DFT results

Calculations on Fe$_{3}$Co$_{2}$Pd (No. 65) with GGA-PBEsol (remark: another spin order may be lower) yield a total magnetic moment per formula unit of 12.40 μB.
Calculations on SiO$_{2}$ (No. 9) with GGA-PBEsol yield a magnetic moment of 0.00 μB per formula unit.
Calculations on inverse spinel Fe$_{2}$TiO$_{4}$ (No. 74) with GGA-PBEsol yield a magnetic moment per formula unit of 0.27 μB.
With r²SCAN, we obtain for BaPdH$_{3}$ (No. 194) a total spin moment per formula unit of 0.00 μB.
Calculations on Mg$_{3}$ScTi$_{15}$N$_{20}$ (No. 160) with r²SCAN yield a net magnetic moment of 0.00 μB/formula unit.
Calculations on CuGeAsS (No. 25) with r²SCAN yield a total spin moment of 0.00 μB per formula unit.
Calculations on Na$_{3}$LaI$_{6}$ (No. 5) with r²SCAN+rVV10 yield a magnetic moment per formula unit of 0.00 μB.
Calculations on La3InN (Cmcm) with r²SCAN yield a total spin moment per formula unit of 0.00 μB.
Calculations on SrBe$_{2}$N$_{2}$ (No. 127) with r²SCAN yield a total spin moment of 0.00 μB/formula unit.
With r²SCAN+rVV10, we obtain for ScAs$_{3}$Se$_{6}$ (No. 10) a net moment of 0.00 μB per formula unit.
Calculations on CaSnS$_{2}$ (No. 166) with r²SCAN yield a total spin moment of 0.00 μB per formula unit.
With GGA-PBEsol, we obtain for MnP (No. 62) (remark: other calculations of this phase find no net moment) a magnetic moment of 1.25 μB/formula unit.
With r²SCAN+rVV10, we obtain for Ba4CdZnP4 (P21) a net moment of 0.00 μB per formula unit.
With r²SCAN+rVV10, we obtain for MgSi2Se5 (Pmma) a total magnetic moment per formula unit of 0.00 μB.
Calculations on Cs6HfTeF8 (Fm-3m) with r²SCAN+rVV10 yield a net moment of 0.00 μB/formula unit.
Calculations on La$_{4}$N$_{3}$H (No. 65) with r²SCAN yield a net magnetic moment of 0.00 μB per formula unit.
Calculations on Mn$_{5}$Co$_{3}$ (No. 65) with OFR2 yield a magnetic moment of 1.32 μB per formula unit.
Calculations on LiLa$_{2}$RuO$_{6}$ (No. 12) with GGA-PBEsol (remark: another spin order may be lower) yield a net moment of 3.0 μB/formula unit.
With r²SCAN+rVV10, we obtain for Rb3La3PuSe8 (R-3m) a magnetic moment of 0.00 μB/formula unit.
Calculations on mu-Mo$_{6}$Co$_{7}$ with GGA-PBEsol yield a net magnetic moment per formula unit of 1.72 μB.
Calculations on LiAgFeNi$_{3}$O$_{8}$ (No. 160) with PBE+U (remark: another spin order may be lower) yield a total magnetic moment of 6.00 μB per formula unit.
Calculations on KLiCoS$_{2}$ (No. 14) with r²SCAN yield a magnetic moment of 0.00 μB/formula unit.
Calculations on KBaMnO$_{3}$ (No. 64) with r²SCAN (remark: another spin order may be lower) yield a total magnetic moment of 4.00 μB per formula unit.
Calculations on PdNi$_{4}$ (No. 87) with GGA-PBEsol yield a net moment per formula unit of 2.90 μB.
Calculations on Gd2Pt15In3 (R-3m) with r²SCAN yield a total spin moment per formula unit of 14.14 μB.
With r²SCAN, we obtain for V5Ge4 (Pnma) a net moment of 0.00 μB/formula unit.
With r²SCAN, we obtain for MoAs (No. 187) a net magnetic moment of 0.00 μB per formula unit.
Calculations on B2 CoFe (Pm-3m) with r²SCAN yield a total spin moment per formula unit of 4.82 μB.
Calculations on FeB$_{2}$O$_{4}$F (No. 1) with r²SCAN (remark: another spin order may be lower) yield a total spin moment of 1.66 μB per formula unit.
Calculations on hexagonal FeGe with r²SCAN yield a total magnetic moment per formula unit of 0.00 μB.
Calculations on LiMn$_{2}$O$_{3}$ (No. 15) with GGA-PBEsol (remark: not the ground state) yield a total magnetic moment of 7.99 μB per formula unit.
With rev-vdW-DF2, we obtain for Mg2In2Se5 (P-3m1) a total spin moment per formula unit of 0.00 μB.